Task: estimate the DFT-r2SCAN result for SrMn<sub>2</sub>Co<sub>2</sub>Al<sub>2</sub>Ge<sub>2</sub> (P4mm).
Answer: formation energy from the elements -0.36 eV per atom

Task: estimate the DFT-r2SCAN result for GeAs<sub>4</sub>S<sub>8</sub> (F-43m) (remark: elastically unstable).
Answer: stiffness matrix element C<sub>11</sub> 9.4 GPa, stiffness matrix element C<sub>12</sub> 61.9 GPa and stiffness matrix element C<sub>44</sub> 11.3 GPa

Q: What does DFT-r2SCAN give for Hf<sub>6</sub>PdGe<sub>2</sub> (P-62m)?
A: The per-atom electron population of the occupied Ge(4p) states is 3.1 and the germanium 4p band centre (filled states only, Fermi level at zero) is -2.94 eV.

Task: estimate the DFT-r2SCAN result for YCr<sub>2</sub>Si<sub>2</sub>C (P4/mmm).
Answer: V<sub>zz</sub> at the Si nucleus 1.16 ×10²¹ V/m², η of the EFG at Si 0.00, V<sub>zz</sub> at the C nucleus 2.66 ×10²¹ V/m² and η of the EFG at C 0.00

Measurements on InF3 (R-3c) find a cohesive energy of 4.31 eV per atom (heats of formation) and a density of 4.39 g/cm³ (hexagonal, 298 K).
Q: What does DFT-r2SCAN give for InF3 (R-3c)?
A: The E_above_hull is 0.0 meV/atom, the E<sub>coh</sub> per atom is 4.06 eV per atom and the crystal density is 4.83 g/cc.

Task: estimate the r²SCAN+U result for double perovskite Ba2MnWO6 (Fm-3m).
Answer: m<sub>e</sub>* 1.60 m_0

Q: What does r²SCAN+rVV10 give for PtO(SeO4) (P212121)?
A: The formation energy from the elements is -0.54 eV per atom.

Task: estimate the r²SCAN with HSE06 band edges result for Al on Cu's site in CuAl3As2Se2 (P-4m2) (in the growth that favours it most) (remark: further charges may be stable).
Answer: ΔE<sub>f</sub>(q = +2) with the Fermi energy at the VBM -0.63 eV, ΔE<sub>f</sub>(q = +1) with the Fermi energy at the VBM 1.26 eV and ΔE<sub>f</sub>(q = 0) with the Fermi energy at the VBM 2.42 eV